Simulation summary

- CoPaTe2 (R3m): r2SCAN+rVV10 net moment 0.0 μB per atom
- NiB3 (Pm-3): r2SCAN net moment 0.0 μB per atom
- ScW2N5 (C2/c): r2SCAN net moment 0.0 μB per atom
- AuSe4S2Br2 (P-1): r2SCAN+rVV10 net moment 0.0 μB per atom
- V2MnSn2Si4 (C2): r2SCAN net moment 0.1 μB per atom
- BiInS2 (P2_1/m): r2SCANh net moment 0.0 μB per atom
- GeOS (I2_12_12_1): r2SCANh net moment 0.0 μB per atom
- VO(001) (P4/nmm), 13.4 Å film: r2SCAN (remark: doubtful) net moment 0.5 μB per atom
- NiGe (P4/nmm): PBEsol net moment 0.0 μB per atom
- CrF3 (R-3c): BLYP (remark: in its own antiferromagnetic order) net moment 0.0 μB per atom
- Ca3MgTe4 (R-3m): r2SCAN net moment 0.0 μB per atom
- RbPuH2Br8 (P-1): r2SCAN+rVV10 net moment 0.0 μB per atom